First-principles data

[DFT (r2SCAN)] CaGa3Mn (space group I-4m2): total magnetic moment per atom = 0.00 μB per atom
[DFT (r2SCAN)] FeGeTa4 (space group P4/nbm): total magnetic moment per atom = 0.00 μB per atom
[DFT (r2SCAN)] AsCr5 (space group C2/m): total magnetic moment per atom = 0.00 μB per atom
[TASK] CrCo7 (space group P4/mmm), +1.5% biaxial strain in the (001) plane: total magnetic moment per atom = 1.92 μB per atom
[DFT (r2SCAN)] Ni4P4V5 (space group I4/m): total magnetic moment per atom = 0.00 μB per atom
[DFT (r2SCAN)] FLiMg2N3Ta (space group Amm2): total magnetic moment per atom = 0.00 μB per atom
[DFT (r2SCAN)] Ti2Mn2Rh2GeSi (space group P-4m2): total magnetic moment per atom = 0.00 μB per atom
[r2SCAN+U] SnVF5 (space group Immm): total magnetic moment per atom = 0.00 μB per atom
[r2SCAN+rVV10] Nb2NiS4Se (space group Cmcm): total magnetic moment per atom = 0.00 μB per atom
[DFT (r2SCAN)] Be26CeLa (space group F432): total magnetic moment per atom = 0.00 μB per atom
[DFT (PBEsol)] AuIr2 (space group Fd-3m): total magnetic moment per atom = 0.13 μB per atom
[vdW-DF-C09] Fe7Ni (space group Cmmm), biaxial ε∥ = +2.4%, (001) plane: total magnetic moment per atom = 2.03 μB per atom
[DFT (r2SCAN)] Y6VO12 (space group R-3): total magnetic moment per atom = 0.05 μB per atom
[DFT (LDA)] AuCuNi6 (space group P2/m), superlattice with 1/1 periodicity: total magnetic moment per atom = 0.38 μB per atom
[HSEsol] Cd8HgMg15Se16Te8 (space group P1): total magnetic moment per atom = 0.00 μB per atom
[DFT (r2SCAN)] Fe15Pt40In (space group P1): total magnetic moment per atom = 1.14 μB per atom
[DFT (r2SCAN)] HSSc (space group P-6m2): total magnetic moment per atom = 0.00 μB per atom
[DFT (PBEsol)] Ga4Mn3 (space group Immm): total magnetic moment per atom = 1.05 μB per atom
[r2SCAN+rVV10] GaSbSi (space group R-3m): total magnetic moment per atom = 0.00 μB per atom
[DFT (r2SCAN)] BaCuFeO5Y (space group P4mm): total magnetic moment per atom = 0.00 μB per atom
[DFT (r2SCAN)] BaSiZn (space group P-6m2): total magnetic moment per atom = 0.00 μB per atom
[r2SCAN+D3(BJ)-ATM] ORbS2V2 (space group P4/mmm): total magnetic moment per atom = 0.00 μB per atom
[r2SCAN+rVV10] KNO (space group Imm2): total magnetic moment per atom = 0.00 μB per atom
[r2SCAN+rVV10] CeNa4Se8Y3 (space group R-3m): total magnetic moment per atom = 0.00 μB per atom
[r2SCANh] CaMn2O4 (space group Fddd): total magnetic moment per atom = 0.00 μB per atom
[DFT (r2SCAN)] GaTi4Se8 (space group F-43m): total magnetic moment per atom = 0.00 μB per atom
[DFT (r2SCAN)] As6Co7Mn4 (space group Im-3m): total magnetic moment per atom = 1.47 μB per atom
[DFT (r2SCAN)] O7Sc2Zr2 (space group C2/m): total magnetic moment per atom = 0.00 μB per atom
[DFT (LDA)] CuKS3U (space group Cmcm): total magnetic moment per atom = 0.33 μB per atom
[DFT (r2SCAN)] CrN4Na2P (space group I-4): total magnetic moment per atom = 0.12 μB per atom
[r2SCAN+rVV10] CdGa4P4S (space group R3m): total magnetic moment per atom = 0.00 μB per atom
[DFT (r2SCAN)] Ni8PdSc3 (space group R3m): total magnetic moment per atom = 0.14 μB per atom